Computed values

At the PBEsol+DMFT level, Nb₂AlN (P6₃/mmc, hexagonal) (biaxial ε_∥ = +1.2%, (10-10) plane) shows a γ_el of 2.848 mJ/(mol K²).

At the PBEsol+DMFT level, Nb₄O₅ (P4₂/nmc, tetragonal) (biaxial ε_∥ = -0.8%, (110) plane) shows a γ_el of 4.536 mJ/(mol K²).

According to r2SCAN, MgTi₂In₂ (P4/mbm, tetragonal) has a hull distance of 167 meV/atom, a cohesive energy of the solid of 3.22 eV atom⁻¹, a DOS at the Fermi level of 0.57 per eV per atom, a Sommerfeld parameter γ from the bare DOS at E_F of 6.70 mJ/(mol K²) and a density of 5.58 g/cm³.

At the r2SCAN level, LaIrCu4 (Cmmm) shows a hull distance of 0.0 meV/atom, a cohesive energy of the solid of 4.74 eV atom⁻¹, a DOS at the Fermi level of 0.30 per eV per atom, a Sommerfeld parameter γ from the bare DOS at E_F of 4.20 mJ/(mol K²), a density of 10.36 g/cm³ and a formation energy with SOC of -0.297 eV atom⁻¹.

According to PBEsol+DMFT, NiAg₃In₂ (P2/m, monoclinic) has a γ_el of 6.702 mJ/(mol K²).

According to PBEsol+DMFT, a (10-10) thin film of FeGa₂Al₆ (around 12 Å in thickness, indices relative to the ordered structure's axes, outermost Al exchanged for Zr) has a γ_el of 28.332 mJ/(mol K²).

At the PBEsol+DMFT level, the CaFeNiSi₂ (100) surface (I-4m2, tetragonal) (7.7 Å slab) shows a γ_el of 40.325 mJ/(mol K²).

According to r2SCAN, MgZnAl (Pnma, orthorhombic) has a hull distance of 2 meV/atom, a cohesive energy of the solid of 2.34 eV atom⁻¹, a DOS at the Fermi level of 0.26 per eV per atom, a Sommerfeld parameter γ from the bare DOS at E_F of 1.83 mJ/(mol K²) and a density of 3.67 g/cm³.